Computed values

| formula | symmetry | case | functional | remark | result |
|---|---|---|---|---|---|
| LaPd₂In₅ | Immm | - | r2SCAN meta-GGA | - | width of the photon-energy range with hyperbolic dispersion 0.00 eV; absorptive part ε_2 of the interband dielectric function averaged from 800 to 2500 nm 36 |
| Cr3Co2N | P4132 | - | r2SCAN meta-GGA | - | modulus of elasticity in shear 108 GPa; Young's modulus E 268 GPa; Poisson's ratio (μ) 0.25; volumetric mass density 7.34 g/cc; bulk modulus under hydrostatic loading 176 GPa; universal anisotropy factor A_U 0.14 |
| K4Ba2GeSb4 | Cc | - | r2SCAN+rVV10 | - | E_above_hull 10 meV/atom; cohesion energy 2.89 eV per atom; volumetric mass density 3.80 g/cc; formation enthalpy with spin-orbit coupling -0.770 eV per atom |
| antiperovskite La₃AlC | - | - | LAK | - | density of electronic states g(E) within roughly 0.4 eV on either side of the Fermi level 0.593 states/eV per atom |
| CaMgRhIn3 | Pmma | - | r2SCAN meta-GGA | - | lightness (L*) 82; color coordinate a* 1; yellowness (b*) 1; chroma in the CIE L*a*b* colour space 1 |
| BaPb₂Te₃ | P3̄m1 | +0.5% biaxial strain in the (0001) plane | GW (G₀W₀@HSE06) | - | threshold energy for strong absorption (10 per micrometer) 2.480 eV; reflectance at 589 nm 37.22 %; n at 589 nm 4.129; extinction coefficient k at 589 nm 0.042; n at 193 nm 0.829; extinction coefficient k at 193 nm 1.345 |
| MgZn2MoN4 | I-42m | - | r2SCAN meta-GGA | - | electron polaron coupling constant α 0.896; binding energy of the electron polaron 68 meV; conduction-band polaron mass 0.78 mₑ; hole–LO-phonon Fröhlich coupling α_h 1.07; hole-polaron binding energy E_b 81 meV; hole polaron effective mass 1.3 mₑ |
| SrNiZn₁₁ | C2/m | - | r2SCAN meta-GGA | - | volume-normalised absorption cross-section of a small spherical particle in water over 400–700 nm 11 μm²/μm³; volume-normalised absorption cross-section of a small spherical particle in water over 700–1350 nm 3.5 μm²/μm³ |
| TlAgO₂ | R3̄m | - | r2SCAN meta-GGA | - | PDOS(E_F) of thallium 6s orbitals per eV per atom of Tl 0.007; PDOS(E_F) of thallium 6p orbitals per eV per atom of Tl 0.001; PDOS(E_F) of silver 4d orbitals per eV per atom of Ag 0.23; PDOS(E_F) of oxygen 2p orbitals per eV per atom of O 0.094 |
| K2GaO2F | P-3m1 | - | HSE06 hybrid DFT | - | lowest Γ-point phonon frequency excluding acoustic modes (imaginary reported as negative) 90.36 cm^-1 |
| K₂Sn₂O₃ | I2₁3 | - | r2SCAN meta-GGA | signs depend on the cell's orientation | electronic contribution to the electro-optic coefficient r41 0.29 pm/V |
| YBi₃S₆ | P2₁/m | - | r2SCAN+rVV10 | - | dE_g/dP -11.2 meV/GPa; calculated derivative of the band gap with respect to ln V 0.52 eV; bulk modulus under hydrostatic loading 46.3 GPa |
| Sr₂Zn₂In | C2/c | - | r2SCAN meta-GGA | - | elastic stiffness constant C11 62.2 GPa; elastic stiffness constant C12 19.9 GPa; elastic stiffness constant C13 24.5 GPa; elastic stiffness constant C22 63.7 GPa; elastic stiffness constant C23 21.8 GPa; elastic stiffness constant C33 69.9 GPa |
| CaMgAsCl | R3̄m | - | HSE06 hybrid DFT | - | calculated band gap E_g 2.6 eV |
| Lu(TeO₃)F | P2₁/m | - | r2SCAN meta-GGA | - | cell volume per atom 17 Å3/atom |
| bismuth sulfate | C2/c | - | r2SCAN meta-GGA | - | cell volume per atom 14 Å3/atom |